- LiInO2 [I41/amd]: r2SCAN meta-GGA vibrational entropy S_vib at T = 50 K 4.8 J/(mol K), vibrational entropy S_vib at T = 100 K 20.4 J/(mol K), vibrational entropy S_vib at T = 200 K 55.2 J/(mol K), vibrational entropy S_vib at T = 298 K 84.8 J/(mol K), vibrational entropy S_vib at T = 600 K 147.2 J/(mol K), vibrational entropy S_vib at T = 1000 K 196.4 J/(mol K)
- CaCu5-type LaNi5 [P6/mmm]: r2SCAN meta-GGA ΔE_hull 0.0 meV atom⁻¹, cohesive energy of the solid 4.77 eV/atom, N(E_F) 0.70 per eV per atom, bare electronic specific heat coefficient γ 9.84 mJ/(mol K²), crystal density 8.56 g/cm^3; vs measured: Sommerfeld coefficient 34.32 mJ/(mol K²) (calorimetry), density 8.3 g/cm³ (298 K, as-cast)
- titanium zinc germanide (Ti₂ZnGe₃) [No. 38]: r2SCAN, harmonic upper bound over lower bound of the lowest forbidden phonon frequency range (DFT-r2SCAN, 1 if there is none) 1, zero-point energy (ZPE) calculated with r2SCAN 33.7 meV atom⁻¹, S_vib(298 K, r2SCAN) 186.6 J/(mol K)
- amorphous B68H27N5 at 1.881 g/cm³: r2SCAN+rVV10 (remark: a learned potential made the glass; the alloy has partly unmixed) lattice vibrational entropy at 300 K 0.740 k_B per atom, ZPE 167 meV atom⁻¹
- Mn [P4132]: r2SCAN meta-GGA vibrational entropy S_vib at T = 50 K 1.8 J/(mol K), vibrational entropy S_vib at T = 100 K 8.4 J/(mol K), vibrational entropy S_vib at T = 200 K 21.1 J/(mol K), vibrational entropy S_vib at T = 298 K 30.1 J/(mol K), vibrational entropy S_vib at T = 600 K 46.9 J/(mol K), vibrational entropy S_vib at T = 1000 K 59.5 J/(mol K); vs measured: standard entropy 8.22 cal/(mol K) (β, 298 K)
- Ag₃Sn-based alloy with site fractions of 4/18 Ni on the Ag sublattice and 1/6 Zn on the Sn sublattice: r2SCAN meta-GGA (remark: it fails the test of stability) relative formation volume -6.65 %, ΔH_f 0.000452 eV/atom, decomposition energy (compound minus competing phases) 0.099 eV/atom
- intermetallic Ti₂MnIn [No. 123]: r2SCAN meta-GGA cohesive energy of the solid 3.95 eV/atom, N(E_F) 0.52 per eV per atom, bare electronic specific heat coefficient γ 4.92 mJ/(mol K²), crystal density 6.56 g/cm^3
- radium niobium vanadium oxide (Ra₄Nb₃VO₁₂) [No. 229]: r2SCAN+U ΔE_hull 17 meV atom⁻¹, N(E_F) 0.17 per eV per atom, bare electronic specific heat coefficient γ 8.2 mJ/(mol K²), crystal density 8.33 g/cm^3, formation enthalpy with spin-orbit coupling -3.092 eV/atom